Computed values

- Y$_5$IrAu$_4$ [P4/mmm]: r2SCAN formation energy -0.90 eV per atom
- monoclinic HfO$_2$, C-Zr pair (C$_{O}$–Zr$_{Hf}$): r2SCAN (remark: C_O–Zr_Hf(+6) has rearranged away from the named sites; C_O–Zr_Hf(+6) may not be converged) metastable transition level above valence band (+6/+5) 1.89 eV
- Sr2RhAu3In4 [P-4m2]: r2SCAN unscreened plasma energy of free electrons 4.53 eV, least unscreened plasma energy over polarisations 2.60 eV, lowest plasmon 10.37 eV, plasmonic quality −ε1/ε2 at 633 nm 0.80, sunlight absorbed by an opaque piece 33 %, daylight through a 10 nm film 33 %
- Fr$_2$Ga$_2$P$_2$O [C2/m], using the Fr$_2$Ga$_2$As$_2$O cell parameters: r2SCANh calculated smallest direct gap 1.708 eV
- InGeF$_3$ [P2$_1$/m]: r2SCAN+rVV10 electron mass (along b) 0.43 m_e, electron mass (at 18° from the normal to the ab plane) 1.3 m_e, electron mass (at 18° from a) 2.8 m_e
- Zr$_8$Co$_3$Cu [C222], under biaxial strain of +1% in the (010) plane: r2SCAN lattice constant a 5.455 Å, lattice constant b 8.982 Å, lattice constant c 9.080 Å, density 7.242 g/cm³, mean distance to the nearest neighbour 2.706 Å, shortest distance from Zr to its first shell of neighbours 2.680 Å
- SrMoO$_4$ (001) surface [P2$_1$/c], film thickness 3.5 Å: r2SCAN surface energy 0.40 J/m²
- Co$_3$Ag$_2$Cu$_2$ (11$\bar{2}$0) surface [R3m], film thickness 3.9 Å: MACE-MPA-0 (machine-learned potential) surface energy 1.40 J/m²
- CaHfO$_3$ [Cmcm]: r2SCAN cohesive energy with spin-orbit coupling 6.95 eV/atom
- Sr$_3$Cr$_2$O$_6$ [I4/mmm]: r2SCAN+U density 5.11 g/cm³, energy above competing phases 40 meV/atom
- CuCo$_2$O$_4$ [I4$_1$/amd], double counting: following, kelvin: 600: r2SCAN+DMFT at 600 K, paramagnetic paramagnet's gap by DMFT 2.2 eV, paramagnet's largest lasting local moment along one axis by DMFT 0.90 μB, largest instantaneous local moment along one axis by DMFT 0.97 μB [lab value: CuCo2O4 (spinel, Fd-3m): optical gap = 1.38 eV (powder, direct transition, 32 nm crystallites, diffuse reflectance)]
- Mg$_2$SnSe$_4$ [Cmc2$_1$]: HSE06 formation energy -0.89 eV per atom
- La3SnO6 [R-3]: r2SCAN nearest neighbours (Sn–O) 2.10 Å, nearest neighbours (La–O) 2.35 Å
- Ag5(PO4)Te [P4/nmm], (100) surface, ending in 2 Ag over O: r2SCAN outer atoms move out from slab middle (Ag) -0.37 Å
- SrPd$_3$Ge [Imma]: PET-OMat-S (machine-learned potential) formation energy -0.62 eV per atom
- NiIrSbO6 [P42nm]: r2SCAN+U and HSE06 highest polar longitudinal frequency 782 cm-1